{"formula": "Cs2RbRuF6", "sg": "Fm-3m", "xc": "DFT (r2SCAN)", "magnetic moment [μB/atom]": 0.1}